Simulation summary

Formula & Symmetry & Method & Result \\
\hline
orthorhombic NiGaSn & Pnma, #62 & r2SCAN & unit cell volume 201.8 Å³; number of atoms in the cell 12; volume per atom 16.82 Å³ \\
monoclinic CaLa3Pt2Si2 & Cm, #8 & PET-MAD-S 1.6 (machine-learned potential) & conventional cell volume 808.9 Å³; number of formula units Z 4; volume per atom 25.28 Å³ \\
Ba2TeSe & Pmmn & r2SCAN+rVV10 & volume of the conventional unit cell (8 atoms) 316.6 Å³ \\
Al4TeSSe2 & P3m1 & MACE-MPA-0+D3(BJ) (machine-learned potential) & unit cell volume 201.7 Å³; number of atoms in the cell 8 \\
cubic calcium polonide & F-43m, #216 & r2SCAN+rVV10 & volume of the conventional unit cell 374.6 Å³; number of atoms in the cell 8 \\
cubic ordered IrSn1.75Ge0.25 & P-43m, #215 & r2SCAN & cell volume V (12 atoms) 252.5 Å³ \\
tetragonal Cs6CoSe2Br5 & I-4m2, #119 & r2SCAN & cell volume (Z = 2) 1020 Å³ \\
Li3CuF6 & P21/c & PBE & conventional cell volume (20 atoms) 200.9 Å³ \\
orthorhombic La-123 & Pmmm, #47 & r2SCAN & unit cell volume (13 atoms) 179.1 Å³ \\
CoCu3 & Pmmm & EAM (force field) & unit cell volume (4 atoms) 46.61 Å³ \\
hexagonal Ba2InAuAs2 & P-6m2, #187 & r2SCAN & unit cell volume (Z = 1) 178.9 Å³ \\
hexagonal LiIBr2 & P6_3/mmc, #194 & WC & cell volume V (Z = 2) 246.7 Å³ \\